Calculated properties

r2SCAN gives LaSc2Mg (Immm) (remark: metallic, and in good metals electrons carry most of the heat) a bulk over shear modulus of 1.40, a longitudinal sound speed of 4.54 km/s, a transverse sound speed of 2.75 km/s, a mean sound speed of 3.04 km/s, a Debye temperature of 300 K and a minimum lattice thermal conductivity of 0.61 W/(m K). r2SCAN+rVV10 gives Y3Se2 (R-3m) (remark: metallic, and in good metals electrons carry most of the heat) a bulk over shear modulus of 1.83, a longitudinal sound speed of 4.71 km/s, a transverse sound speed of 2.65 km/s, a mean sound speed of 2.95 km/s, a Debye temperature of 295 K and a minimum lattice thermal conductivity of 0.63 W/(m K). r2SCAN gives Ca8MgAu2 (C2/m) (remark: metallic, and in good metals electrons carry most of the heat) a bulk over shear modulus of 3.35, a longitudinal sound speed of 3.34 km/s, a transverse sound speed of 1.54 km/s, a mean sound speed of 1.74 km/s, a Debye temperature of 160 K and a minimum lattice thermal conductivity of 0.34 W/(m K). r2SCAN gives LaY2Si4 (Immm) (remark: metallic, and in good metals electrons carry most of the heat) a bulk over shear modulus of 1.43, a longitudinal sound speed of 6.16 km/s, a transverse sound speed of 3.70 km/s, a mean sound speed of 4.09 km/s, a Debye temperature of 437 K and a minimum lattice thermal conductivity of 0.97 W/(m K). r2SCAN gives Ba2BiCu3O6 (P4/mmm) a bulk over shear modulus of 2.30, a longitudinal sound speed of 4.73 km/s, a transverse sound speed of 2.48 km/s, a mean sound speed of 2.77 km/s, a Debye temperature of 334 K and a minimum lattice thermal conductivity of 0.88 W/(m K). r2SCAN gives ZrNiPtZn (I-4m2) (remark: metallic, and in good metals electrons carry most of the heat) a bulk over shear modulus of 3.91, a longitudinal sound speed of 4.46 km/s, a transverse sound speed of 1.95 km/s, a mean sound speed of 2.20 km/s, a Debye temperature of 265 K and a minimum lattice thermal conductivity of 0.76 W/(m K). r2SCAN gives Mg3RhCu2In3 (P-62m) (remark: metallic, and in good metals electrons carry most of the heat) a bulk over shear modulus of 2.41, a longitudinal sound speed of 4.21 km/s, a transverse sound speed of 2.18 km/s, a mean sound speed of 2.44 km/s, a Debye temperature of 277 K and a minimum lattice thermal conductivity of 0.70 W/(m K). r2SCAN+rVV10 gives CsScGeCl6 (P312) a bulk over shear modulus of 4.90, a longitudinal sound speed of 2.97 km/s, a transverse sound speed of 1.19 km/s, a mean sound speed of 1.35 km/s, a Debye temperature of 125 K and a minimum lattice thermal conductivity of 0.29 W/(m K).